At the r2SCAN level, Ba5Au2Ga2 [Cmce] shows a zz component of the Ga electric-field-gradient tensor in its principal axis system of -6.94 ×10²¹ V/m², an asymmetry parameter η of the Ga EFG tensor of 0.93, a magnitude of the Ga quadrupole coupling constant of 28.7 MHz and a highest zero-field quadrupole resonance frequency of the Ga nuclei of 16.3 MHz.